[r²SCAN] RhZnCa2O6 (#14): largest spin moment within a sphere = 1.22 μB, best other order less best altermagnet = -2.9 meV per magnetic atom
[r2SCAN+U+rVV10] MoBr2Cl (#59): largest spin moment within a sphere = 2.12 μB, mean spin splitting in the top 1 eV of filled states = 0.019 eV, mean spin splitting in the bottom 1 eV of empty states = 0.040 eV, best other order less best altermagnet = 0.3 meV per magnetic atom
[r²SCAN] Ga8FeSc2 (#123): largest spin moment within a sphere = 1.87 μB
[r²SCAN] PuScNa2S4 (#10): largest spin moment within a sphere = 4.68 μB
[r²SCAN] CrTaSi (#62): largest spin moment within a sphere = 2.24 μB, best other order less best altermagnet = -237 meV per magnetic atom
[r²SCAN] VP2 (#140): largest spin moment within a sphere = 1.07 μB
[r²SCAN] CoCa3N3 (#176): largest spin moment within a sphere = 2.22 μB
[r2SCAN+U] FeCuRaF7 (#5): largest spin moment within a sphere = 4.03 μB, best other order less best altermagnet = -1.4 meV per magnetic atom
[r²SCAN] MnPd3Al4 (P4/mmm): largest spin moment within a sphere = 3.29 μB
[r²SCAN] CoSc3Sb2 (#62): largest spin moment within a sphere = 0.72 μB, mean spin splitting in the top 1 eV of filled states = 0.017 eV, mean spin splitting in the bottom 1 eV of empty states = 0.021 eV, largest spin polarisation of a current = 7 %, best other order less best altermagnet = 1.5 meV per magnetic atom
[r2SCAN+U] Sr2CmMoO6 (P21/c): largest spin moment within a sphere = 6.28 μB, mean spin splitting in the top 1 eV of filled states = 0.030 eV, mean spin splitting in the bottom 1 eV of empty states = 0.010 eV, best other order less best altermagnet = 3.6 meV per magnetic atom
[r2SCAN+U] Mo2ZnBa3O9 (#5): largest spin moment within a sphere = 0.49 μB, best other order less best altermagnet = -23 meV per magnetic atom